Calculated properties

formula & space group & system & theory & result \\
\hline
Ru7 Ta1 & P$\bar{6}$m2, hexagonal & - & r²SCAN & energy above the convex hull 39 meV per atom; cohesive energy 6.60 eV/atom; electronic DOS g(E$_F$) 1.02 per eV per atom; bare Sommerfeld coefficient 19.20 mJ/(mol K²); crystal density 13.16 g cm⁻³; formation energy E$_f$ calculated with spin–orbit coupling (SOC) -0.098 eV/atom \\
Ge1 Mn1 Ta1 & P$\bar{6}$2m, hexagonal & - & PBEsol+DMFT & Sommerfeld coefficient γ 18.378 mJ/(mol K²) \\
AgZnGaSe3 & Cm & - & r2SCAN+rVV10, harmonic & edge wavenumber ratio ν$_{high}$/ν$_{low}$ for the first gap in the r2SCAN lattice vibration spectrum (1 in the absence of a gap) 1; ZPVE (r²SCAN) 26.9 meV per atom; S$_{vib}$(298 K, r2SCAN) 236.4 J/(mol K) \\
V2WMoC3 & Cm & - & r²SCAN & energy above the convex hull 95 meV per atom; cohesive energy 6.86 eV/atom; electronic DOS g(E$_F$) 0.50 per eV per atom; bare Sommerfeld coefficient 8.26 mJ/(mol K²); crystal density 9.39 g cm⁻³; formation energy E$_f$ calculated with spin–orbit coupling (SOC) -0.315 eV/atom \\
NiCo2Ge2 & P4/mbm & - & PBEsol+DMFT & Sommerfeld coefficient γ 12.290 mJ/(mol K²) \\
Hf1 Nb1 Sc14 & Amm2, orthorhombic & - & r²SCAN & energy above the convex hull 70 meV per atom; cohesive energy 4.25 eV/atom; electronic DOS g(E$_F$) 1.02 per eV per atom; bare Sommerfeld coefficient 38.6 mJ/(mol K²); crystal density 3.87 g cm⁻³; formation energy E$_f$ calculated with spin–orbit coupling (SOC) 0.069 eV/atom \\
As1 Co1 Ni5 & P4/mmm, tetragonal & - & r²SCAN & energy above the convex hull 65 meV per atom; cohesive energy 4.46 eV/atom; electronic DOS g(E$_F$) 0.58 per eV per atom; bare Sommerfeld coefficient 9.59 mJ/(mol K²); crystal density 8.65 g cm⁻³ \\
Y2GaSn & P21/m & - & r²SCAN & energy above the convex hull 8 meV per atom; cohesive energy 4.41 eV/atom; electronic DOS g(E$_F$) 0.65 per eV per atom; bare Sommerfeld coefficient 6.08 mJ/(mol K²); crystal density 5.92 g cm⁻³; formation energy E$_f$ calculated with spin–orbit coupling (SOC) -0.831 eV/atom \\
Ga1 Mg5 Y6 & Cmmm, orthorhombic & - & r²SCAN & energy above the convex hull 19 meV per atom; cohesive energy 3.22 eV/atom; electronic DOS g(E$_F$) 1.01 per eV per atom; bare Sommerfeld coefficient 28.7 mJ/(mol K²); crystal density 3.76 g cm⁻³ \\
SrMgIn2O5 & Cmcm & - & PET-MAD, harmonic, at constant volume, on a structure that the potential relaxed and DFT didn't & harmonic heat capacity at 298 K by a learned potential 183.6 J/(mol K) \\
Au2 S3 & Fdd2, orthorhombic & temperature: 300 & PET-MAD, anharmonic (SCPH), at 300 K, on a structure that the potential relaxed and DFT didn't & volume at 300 K from SCPH with a machine-learned potential 27.56 Å³ per atom; vibrational entropy at 300 K from SCPH with a machine-learning potential 199.0 J/(mol K) \\
Ca1 La1 P1 S1 & R3m, rhombohedral & - & r2SCAN+rVV10 & S$_{vib}$ at 50 K 9.6 J/(mol K); S$_{vib}$ at 100 K 37.6 J/(mol K); S$_{vib}$ at 200 K 88.8 J/(mol K); S$_{vib}$ at 298 K 124.8 J/(mol K); S$_{vib}$ at 600 K 192.0 J/(mol K); S$_{vib}$ at 1000 K 242.4 J/(mol K) \\
Bi3 In3 Sc10 & P$\bar{6}$2m, hexagonal & - & r²SCAN & energy above the convex hull 1 meV per atom; cohesive energy 4.00 eV/atom; electronic DOS g(E$_F$) 0.48 per eV per atom; bare Sommerfeld coefficient 17.9 mJ/(mol K²); crystal density 6.12 g cm⁻³; formation energy E$_f$ calculated with spin–orbit coupling (SOC) -0.590 eV/atom \\
Fe1 Mn1 Ta1 Zr1 & F$\bar{4}$3m, cubic & - & r²SCAN & energy above the convex hull 147 meV per atom; cohesive energy 5.38 eV/atom; electronic DOS g(E$_F$) 0.35 per eV per atom; bare Sommerfeld coefficient 3.36 mJ/(mol K²); crystal density 10.65 g cm⁻³; formation energy E$_f$ calculated with spin–orbit coupling (SOC) -0.001 eV/atom \\
L12 Pd$_3$Ag(111) & - & t$_{film}$ = 4.5 Å & PBEsol+DMFT & Sommerfeld coefficient γ 11.212 mJ/(mol K²) \\
Co3 In1 Y3 & Cmcm, orthorhombic & - & PBEsol+DMFT & Sommerfeld coefficient γ 27.377 mJ/(mol K²) \\